Simulation summary

According to r2SCAN, monoclinic SnCdK2S4 (C2) (+1.6% uniaxial strain along [010]) has a maximum distance from K to its first-shell neighbors of 3.545 Å and an average Poisson strain of -0.482 %.